AsBe$_2$P$_3$Si$_2$ (C2, #5) by r2SCAN+SOC => Seebeck coefficient S (undoped, DOS scattering, 600 K) -637 μV/K, Seebeck coefficient S (undoped, DOS scattering, 900 K) -387 μV/K